First-principles data

Crystal & Space group & Theory & Result \\
\hline
GeLiP & P63mc, hexagonal & PET-MAD-S 1.6 (machine-learned potential) & unit cell volume (Z = 2) 110.3 Å³; volume per atom 18.38 Å³ \\
Ag2BaSn3 & P6/mmm, hexagonal & DFT (r2SCAN) & unit cell volume (Z = 1) 162.3 Å³ \\
ordered Ge0.2Si0.8 & R3m, rhombohedral & Tersoff (force field) & unit cell volume (hexagonal axes) 615.5 Å³; number of atoms in the cell 30 \\
Hf7Ta9N24 & R-3 & DFT (r2SCAN) & unit cell volume (hexagonal axes) 1447 Å³; number of atoms in the cell 120; volume per atom 12.06 Å³ \\
C3Ti4Zn3Zr2 & C2/c, monoclinic & DFT (r2SCAN) & unit cell volume 684.0 Å³; number of formula units Z 4 \\
Au4SnY & P6/mmm, hexagonal & hybrid DFT (HSE06) & unit cell volume 124.3 Å³; number of formula units Z 1 \\
AlCNTh & P63mc, hexagonal & r²SCAN+rVV10 & unit cell volume (Z = 2) 122.9 Å³ \\
GaAl4As5 & Cm & DFT (LDA) & unit cell volume 446.1 Å³; number of formula units Z 2 \\
orthorhombic tridymite (SiO2) & C2221 & DFT (r2SCAN) & unit cell volume 357.2 Å³; number of formula units Z 8; volume per atom 14.88 Å³ \\
MgCd(AsO4)F & C2/c & DFT (r2SCAN) & unit cell volume 381.8 Å³; number of atoms in the cell 32 \\
AlIn4N5 & Cm, monoclinic & r²SCAN+D3(BJ) & unit cell volume 285.5 Å³; number of formula units Z 2 \\
As2BGa & P-6m2, hexagonal & rVV10 & unit cell volume (Z = 1) 95.21 Å³; volume per atom 23.80 Å³ \\
CdPbSe2 & P-4m2, tetragonal & DFT (PBEsol) & unit cell volume 132.2 Å³; number of atoms in the cell 4; volume per atom 33.05 Å³ \\
AsBBa3O3 & P63/mmc, hexagonal & DFT (r2SCAN) & unit cell volume (16 atoms) 369.0 Å³ \\
HgZnSe2 & P3m1 & Stillinger-Weber (force field) & unit cell volume 505.7 Å³; number of atoms in the cell 20 \\
Rb6K12Tm5AuV12O48 & C2/m & DFT (r2SCAN) & unit cell volume 2738 Å³; number of formula units Z 2 \\
Hf2S8TiZr & P2/m, monoclinic & r²SCAN+D3(BJ) & unit cell volume 260.0 Å³; number of formula units Z 1 \\
dhcp Pd & - & HSE12s & unit cell volume (4 atoms) 59.64 Å³; volume per atom 14.91 Å³ \\
Cd6S3Se2Te & P-4m2, tetragonal & DFT (PBEsol) & unit cell volume (Z = 1) 327.3 Å³; volume per atom 27.27 Å³ \\
Ga2S4Sr & Cccm, orthorhombic & PET-OMat-S (machine-learned potential) & unit cell volume 684.5 Å³; number of formula units Z 4 \\
NbO4V & I41/a, tetragonal & r²SCAN+D3(BJ)-ATM & unit cell volume (24 atoms) 240.5 Å³; volume per atom 10.02 Å³ \\
Mg9N3PSb2 & P4/mmm, tetragonal & DFT (r2SCAN) & unit cell volume 235.5 Å³; number of atoms in the cell 15 \\
BaPdSb2 & Cmcm & r²SCAN+rVV10 & unit cell volume (16 atoms) 447.8 Å³ \\
CWZr & P3m1, trigonal & DFT (PBEsol) & unit cell volume (Z = 1) 42.33 Å³ \\